Calculated properties

With r2SCAN, we obtain for TiRhAu2 (space group P4/nmm) a stiffness coefficient c11 of 217 GPa, a stiffness coefficient c12 of 161 GPa, a stiffness coefficient c13 of 153 GPa, a stiffness coefficient c33 of 222 GPa, a stiffness coefficient c44 of 78.6 GPa and a stiffness coefficient c66 of 79.4 GPa.